| Compound | Theory | Remark | Result |
|---|---|---|---|
| non-crystalline GeTeSe (atomic ratio Ge:Te:Se = 32:33:35) | r²SCAN+rVV10 | a learned potential made the glass | constant-volume specific heat (harmonic approximation, 100 K) 0.195 kJ/(kg K); constant-volume specific heat (harmonic approximation, 150 K) 0.227 kJ/(kg K); constant-volume specific heat (harmonic approximation, 200 K) 0.243 kJ/(kg K); constant-volume specific heat (harmonic approximation, 250 K) 0.251 kJ/(kg K); constant-volume specific heat (harmonic approximation, 300 K) 0.256 kJ/(kg K); constant-volume specific heat (harmonic approximation, 400 K) 0.261 kJ/(kg K) |
| non-crystalline Si–O–N (38.7 at.% Si, 29.4 at.% O and 31.9 at.% N) | r²SCAN+rVV10 | a learned potential made the glass | constant-volume specific heat (harmonic approximation, 100 K) 0.195 kJ/(kg K); constant-volume specific heat (harmonic approximation, 150 K) 0.347 kJ/(kg K); constant-volume specific heat (harmonic approximation, 200 K) 0.483 kJ/(kg K); constant-volume specific heat (harmonic approximation, 250 K) 0.602 kJ/(kg K); constant-volume specific heat (harmonic approximation, 300 K) 0.704 kJ/(kg K); constant-volume specific heat (harmonic approximation, 400 K) 0.858 kJ/(kg K) |
| a-FeWB (atomic ratio Fe:W:B = 64:8:28) | r2SCAN meta-GGA | a learned potential made the glass | constant-volume specific heat (harmonic approximation, 500 K) 0.434 kJ/(kg K); constant-volume specific heat (harmonic approximation, 600 K) 0.443 kJ/(kg K) |
| non-crystalline As$_2$S$_3$ | r²SCAN+rVV10 | a learned potential made the glass | constant-volume specific heat (harmonic approximation, 100 K) 0.283 kJ/(kg K); constant-volume specific heat (harmonic approximation, 150 K) 0.364 kJ/(kg K); constant-volume specific heat (harmonic approximation, 200 K) 0.412 kJ/(kg K); constant-volume specific heat (harmonic approximation, 250 K) 0.441 kJ/(kg K); constant-volume specific heat (harmonic approximation, 300 K) 0.459 kJ/(kg K); constant-volume specific heat (harmonic approximation, 400 K) 0.478 kJ/(kg K) |
| non-crystalline Hf$_{26.3}$Ti$_4$Zr$_3$O$_{66.7}$ | r²SCAN+rVV10 | a learned potential made the glass | constant-volume specific heat (harmonic approximation, 500 K) 0.357 kJ/(kg K); constant-volume specific heat (harmonic approximation, 600 K) 0.369 kJ/(kg K) |
| amorphous Hf64Sr22Sc14 oxynitride with 18% N | r²SCAN+rVV10 | a learned potential made the glass | constant-volume specific heat (harmonic approximation, 500 K) 0.352 kJ/(kg K); constant-volume specific heat (harmonic approximation, 600 K) 0.363 kJ/(kg K) |
| non-crystalline Si–Y–Mg–O–N (32.1 at.% Si, 5.6 at.% Y, 2.4 at.% Mg, 30 at.% O and 30 at.% N) | r²SCAN+rVV10 | a learned potential made the glass | constant-volume specific heat (harmonic approximation, 500 K) 0.840 kJ/(kg K); constant-volume specific heat (harmonic approximation, 600 K) 0.894 kJ/(kg K) |
| non-crystalline Al$_{13.9}$Si$_{11.1}$Hf$_{7.5}$Zr$_{3.2}$O$_{64.3}$ | r²SCAN+rVV10 | a learned potential made the glass | constant-volume specific heat (harmonic approximation, 500 K) 0.623 kJ/(kg K); constant-volume specific heat (harmonic approximation, 600 K) 0.655 kJ/(kg K) |
| non-crystalline Zr$_{23}$La$_{8.6}$Ta$_{2.7}$O$_{65.7}$ | r²SCAN+rVV10 | a learned potential made the glass | constant-volume specific heat (harmonic approximation, 500 K) 0.467 kJ/(kg K); constant-volume specific heat (harmonic approximation, 600 K) 0.481 kJ/(kg K) |
| non-crystalline Zr$_{19.7}$Si$_{13.7}$O$_{66.7}$ | r²SCAN+rVV10 | a learned potential made the glass | constant-volume specific heat (harmonic approximation, 100 K) 0.202 kJ/(kg K); constant-volume specific heat (harmonic approximation, 150 K) 0.315 kJ/(kg K); constant-volume specific heat (harmonic approximation, 200 K) 0.405 kJ/(kg K); constant-volume specific heat (harmonic approximation, 250 K) 0.475 kJ/(kg K); constant-volume specific heat (harmonic approximation, 300 K) 0.529 kJ/(kg K); constant-volume specific heat (harmonic approximation, 400 K) 0.604 kJ/(kg K) |
| amorphous Si50Ti25La16Sr9 oxide | r²SCAN+rVV10 | a learned potential made the glass | constant-volume specific heat (harmonic approximation, 100 K) 0.228 kJ/(kg K); constant-volume specific heat (harmonic approximation, 150 K) 0.341 kJ/(kg K); constant-volume specific heat (harmonic approximation, 200 K) 0.430 kJ/(kg K); constant-volume specific heat (harmonic approximation, 250 K) 0.502 kJ/(kg K); constant-volume specific heat (harmonic approximation, 300 K) 0.559 kJ/(kg K); constant-volume specific heat (harmonic approximation, 400 K) 0.641 kJ/(kg K) |
| amorphous Ga17Te50S33 | r²SCAN+rVV10 | a learned potential made the glass; the alloy has partly unmixed | constant-volume specific heat (harmonic approximation, 100 K) 0.197 kJ/(kg K); constant-volume specific heat (harmonic approximation, 150 K) 0.233 kJ/(kg K); constant-volume specific heat (harmonic approximation, 200 K) 0.253 kJ/(kg K); constant-volume specific heat (harmonic approximation, 250 K) 0.264 kJ/(kg K); constant-volume specific heat (harmonic approximation, 300 K) 0.271 kJ/(kg K); constant-volume specific heat (harmonic approximation, 400 K) 0.279 kJ/(kg K) |